r2SCAN+rVV10 gives TiAlAs2 (Pnma, no. 62) a unit-cell volume of 306.6 Å³ and a number of atoms in the cell of 16. DFT-PBEsol gives Mg3PtSe2Te2 (Pmmm, no. 47) a unit-cell volume of 178.7 Å³ and a number of atoms in the cell of 8. BEEF-vdW gives MnGa2Al6 (P-62c, no. 190) a unit-cell volume (Z = 2) of 283.0 Å³ and a volume per atom of 15.72 Å³. PET-OMat-S (machine-learned potential) gives Mn4Co8Pb3Si (R-3m, no. 166) a unit-cell volume (hexagonal axes, 48 atoms) of 642.4 Å³ and a volume per atom of 13.38 Å³. DFT-PBEsol predicts that Mg3La2O6 (R3m) has a unit-cell volume (hexagonal axes) of 498.4 Å³, a number of atoms in the cell of 33 and a volume per atom of 15.10 Å³. GFN1-xTB (tight binding) gives ZrSe (P6_3mc, no. 186) a unit-cell volume (4 atoms) of 106.2 Å³. DFT-HSE06 gives In2V2O7 (C2/m, no. 12) a unit-cell volume of 291.7 Å³, a number of atoms in the cell of 22 and a volume per atom of 13.26 Å³. r2SCAN+D3(BJ)-ATM predicts that Cu2AlInO4 (R-3m, no. 166) has a unit-cell volume (hexagonal axes) of 559.8 Å³ and a number of formula units Z of 6. HSE06+D3 predicts that AgCN (P6mm, no. 183) has a unit-cell volume of 60.21 Å³ and a number of atoms in the cell of 3. MACE-MPA-0 (machine-learned potential) gives CrZr2N3 (I4/mmm, no. 139) a unit-cell volume (Z = 2) of 136.3 Å³ and a volume per atom of 11.36 Å³. PET-OMAD-S (machine-learned potential) predicts that Rb2AuBr4 (P4/mmm, no. 123) has a unit-cell volume (7 atoms) of 253.0 Å³. DFT-HSE06 gives MgVO2 (C2/m, no. 12) a unit-cell volume of 76.85 Å³, a number of formula units Z of 2 and a volume per atom of 9.607 Å³. PET-OMat-S (machine-learned potential) gives NaCl (P6_3/mmc, no. 194) a unit-cell volume of 111.9 Å³ and a number of atoms in the cell of 4. DFT-PBEsol gives Ba2CaScSb2 (P-4m2, no. 115) a unit-cell volume (Z = 1) of 201.2 Å³. r2SCAN+rVV10 predicts that Ba2MgB6O12 (R-3) has a unit-cell volume (hexagonal axes, 63 atoms) of 706.2 Å³. rev-vdW-DF2 gives Sc6SiGe2Br6 (C2/m, no. 12) a unit-cell volume of 730.4 Å³, a number of atoms in the cell of 30 and a volume per atom of 24.35 Å³. DFT-r2SCAN gives K4V2O5S2 (C2/m, no. 12) a unit-cell volume of 539.5 Å³ and a number of atoms in the cell of 26. DFT-r2SCAN gives Y4SeS2 (R-3m, no. 166) a unit-cell volume (hexagonal axes) of 508.6 Å³ and a number of atoms in the cell of 21. rigid-ion Morse (force field) gives SnGeO4 (Cmmm) a unit-cell volume of 127.6 Å³ and a number of atoms in the cell of 12. DFT-HSE06 gives YZr3 (P6_3/mmc, no. 194) a unit-cell volume (8 atoms) of 203.2 Å³ and a volume per atom of 25.40 Å³. MACE-MPA-0 (machine-learned potential) gives Pb3Sn3S4Se2 (P3m1) a unit-cell volume (Z = 1) of 324.8 Å³. PET-MAD-S 1.6 (machine-learned potential) gives TaNb3N4 (Pmm2) a unit-cell volume (8 atoms) of 85.37 Å³. DFT-r2SCAN gives γ-BiB3O6 a unit-cell volume of 384.8 Å³ and a number of atoms in the cell of 40. PBE+D3(BJ) predicts that AlBAs2 (P-4m2, no. 115) has a unit-cell volume of 72.28 Å³, a number of atoms in the cell of 4 and a volume per atom of 18.07 Å³.